compound, space group, method, result
Ba2RhRuO6, "C2/m, No. 12", r2SCAN, unit cell volume 259.8 Å³; number of formula units Z 2
TaRh2Ga, "I4/mmm, No. 139", LAK, unit cell volume 122.6 Å³; number of atoms in the cell 8
PtTe, P63/mmc, WC, unit cell volume 87.84 Å³; number of atoms in the cell 4
ScInGaAlS6, R3, PBEsol, unit cell volume (hexagonal axes) 582.6 Å³; number of formula units Z 3